Crystal, Symmetry, Functional, Result
FeP2O7, "Cc, #9", r2SCAN+U, closest P–O contact distance 1.50 angstrom; closest Fe–O contact distance 1.89 angstrom
BiLa2Te, "R-3m, #166", r2SCAN+rVV10, closest La–Bi contact distance 3.27 angstrom; closest La–Te contact distance 3.28 angstrom
Tl5Y3, "Cmcm, #63", r2SCAN, closest Y–Tl contact distance 3.09 angstrom; Tl–Tl nearest-neighbor distance 3.12 angstrom
RuNiSc4, "P4/mmm, #123", r2SCAN, closest Sc–Ni contact distance 2.71 angstrom; closest Sc–Ru contact distance 2.73 angstrom
SnMgTb, "I4/mmm, #139", r2SCAN, closest Mg–Sn contact distance 3.08 angstrom; closest Tb–Sn contact distance 3.15 angstrom
ThCe2N3, "P-3m1, #164", r2SCAN, closest Th–N contact distance 2.53 angstrom; closest Ce–N contact distance 2.55 angstrom
C13H6S12, "P-1, #2", r2SCAN+rVV10, closest C–H contact distance 1.09 angstrom; C–C nearest-neighbor distance 1.35 angstrom; closest C–S contact distance 1.73 angstrom
TiVN, P4/nmm, r2SCAN, closest V–N contact distance 1.95 angstrom; closest Ti–N contact distance 2.05 angstrom
AlSbO3, P212121, r2SCAN+rVV10, closest Al–O contact distance 1.70 angstrom; closest Sb–O contact distance 1.89 angstrom
CsVO5P, "P212121, #19", r2SCAN+U, closest P–O contact distance 1.52 angstrom; closest V–O contact distance 1.60 angstrom; closest Cs–O contact distance 3.08 angstrom
AuLa4Ge, "Pnma, #62", r2SCAN, closest La–Au contact distance 3.04 angstrom; closest La–Ge contact distance 3.10 angstrom
Ca5As3F, "I4/mcm, #140", r2SCAN, closest Ca–F contact distance 2.29 angstrom; closest Ca–As contact distance 2.85 angstrom
Ru5Nb2Ta, "Pbam, #55", r2SCAN, closest Ta–Ru contact distance 2.57 angstrom; closest Nb–Ru contact distance 2.60 angstrom
In5Y3S12, "P21/m, #11", r2SCAN, closest In–S contact distance 2.46 angstrom; closest Y–S contact distance 2.71 angstrom
Pd4SrSb2, "P42/mnm, #136", r2SCAN, closest Pd–Sb contact distance 2.68 angstrom; closest Sr–Sb contact distance 3.25 angstrom
Mo3Ho2Si4, "P21/c, #14", r2SCAN, Si–Si nearest-neighbor distance 2.50 angstrom; closest Mo–Si contact distance 2.52 angstrom; closest Ho–Si contact distance 2.79 angstrom
NiAuF, Pmn21, r2SCAN, closest Ni–F contact distance 1.99 angstrom; closest Ni–Au contact distance 2.60 angstrom
ammonium tetrafluorogallate (NH4GaF4), "I4/mcm, #140", r2SCAN+rVV10, closest N–H contact distance 1.02 angstrom; closest Ga–F contact distance 1.84 angstrom
Pd2Sc6S, "P21/c, #14", r2SCAN, closest Sc–S contact distance 2.50 angstrom; closest Sc–Pd contact distance 2.67 angstrom
Al2In3Sr3, "C2/m, #12", r2SCAN, Al–Al nearest-neighbor distance 2.78 angstrom; closest In–Al contact distance 2.82 angstrom; closest Sr–Al contact distance 3.30 angstrom; closest Sr–In contact distance 3.42 angstrom
C17H15NO, "P-1, #2", r2SCAN+rVV10, closest H–N contact distance 1.03 angstrom; closest C–H contact distance 1.08 angstrom; closest C–O contact distance 1.23 angstrom; C–C nearest-neighbor distance 1.35 angstrom
PtMnSrO6, "P312, #149", r2SCAN, closest Mn–O contact distance 1.87 angstrom; closest Pt–O contact distance 1.95 angstrom; closest Sr–O contact distance 2.52 angstrom
Zn2Au4AgCu, "R-3m, #166", r2SCAN, closest Cu–Au contact distance 2.60 angstrom; closest Au–Zn contact distance 2.66 angstrom; closest Ag–Au contact distance 2.79 angstrom
Sr2VB2O6, "R-3m, #166", r2SCAN+U, closest B–O contact distance 1.38 angstrom; closest V–O contact distance 2.13 angstrom; closest Sr–O contact distance 2.65 angstrom
LiGe2MoO6, "C2/c, #15", r2SCAN+U, closest Ge–O contact distance 1.72 angstrom; closest Li–O contact distance 2.04 angstrom; closest Mo–O contact distance 2.08 angstrom
Fe2TlRbI8, "C2/m, #12", r2SCAN+U+rVV10, closest Fe–I contact distance 2.54 angstrom; closest Tl–I contact distance 3.50 angstrom; closest Rb–I contact distance 3.63 angstrom
GaLaCa, "P63/mmc, #194", r2SCAN, closest La–Ga contact distance 3.10 angstrom; Ca–Ca nearest-neighbor distance 3.47 angstrom
Ni9Si2Sb, "P4/mmm, #123", r2SCAN, Ni–Ni nearest-neighbor distance 2.44 angstrom; closest Ni–Si contact distance 2.44 angstrom; closest Ni–Sb contact distance 2.51 angstrom
Sr4V3O10, Immm, r2SCAN+U, closest V–O contact distance 1.86 angstrom; closest Sr–O contact distance 2.51 angstrom
ordered Ag2Te0.5Se0.5, "C2/c, #15", r2SCAN, closest Ag–Se contact distance 2.71 angstrom; closest Ag–Te contact distance 2.86 angstrom
ZrTeSe4, "C2/m, #12", r2SCAN+rVV10, closest Zr–Se contact distance 2.71 angstrom; closest Te–Se contact distance 2.77 angstrom
AlHg2CuTe4, "Pmn21, #31", r2SCAN+rVV10, closest Cu–Te contact distance 2.55 angstrom; closest Al–Te contact distance 2.62 angstrom; closest Hg–Te contact distance 2.82 angstrom